| Formula | Symmetry | Method | Remark | Result |
|---|---|---|---|---|
| Ba15AgSn8Te24 | P1, No. 1 | HSEsol | the magnetic order is undecided | maximum atomic magnetic moment μ_max 0.14 μB; μ_0M_s 0.01 T |
| Cu(111) on TiC(110) (rock salt structure) | - | r²SCAN+rVV10 | - | film–substrate separation 1.81 Å |